{"compound": "Ti2IrB2", "space_group": "P4/mbm", "method": "r²SCAN", "cell volume V (10 atoms) [Å³]": 110.7, "volume per atom [Å³]": 11.07}
{"compound": "MnNbPt2", "space_group": "P4/mmm", "method": "GGA-PBEsol", "volume of the conventional unit cell (Z = 1) [Å³]": 58.46}
{"compound": "Nb4C2SeSTe2", "space_group": "Cm", "method": "rVV10", "unit-cell volume [Å³]": 373.5, "number of formula units Z": 2}
{"compound": "InSiO3", "space_group": "P-31m", "method": "GGA-PBEsol", "unit cell volume (Z = 2) [Å³]": 135.4, "volume per atom [Å³]": 13.54}
{"compound": "Ag2ZnSnS4", "space_group": "I-42m", "method": "GGA-PBEsol", "unit cell volume [Å³]": 355.9, "number of atoms in the cell": 16, "volume per atom [Å³]": 22.25}
{"compound": "NaMo3Se3", "space_group": "P63/m", "method": "GFN1-xTB (tight binding)", "unit cell volume [Å³]": 264.1, "number of formula units Z": 2}
{"compound": "Cd4MgSTe4", "space_group": "Cm", "method": "r²SCAN", "unit cell volume [Å³]": 652.5, "number of formula units Z": 2}
{"compound": "TiTe3", "space_group": "P2_1/m", "method": "r²SCAN+D3(BJ)", "unit cell volume [Å³]": 216.7, "number of atoms in the cell": 8}
{"compound": "Zr3Te4S", "space_group": "R-3m", "method": "r²SCAN+rVV10", "cell volume V (hexagonal axes) [Å³]": 648.7, "number of formula units Z": 3, "volume per atom [Å³]": 27.03}
{"compound": "Zn5S2SeTe2", "space_group": "R3m", "method": "HSE06", "cell volume (hexagonal axes) [Å³]": 723.0, "number of atoms in the cell": 30}
{"compound": "Pt7Li", "space_group": "Fm-3m", "method": "GGA-PBE", "cell volume [Å³]": 482.5, "number of formula units Z": 4}
{"compound": "Zr3InB", "space_group": "Pm-3m", "method": "r²SCAN+SOC", "volume of the conventional unit cell (Z = 1) [Å³]": 101.0, "volume per atom [Å³]": 20.21}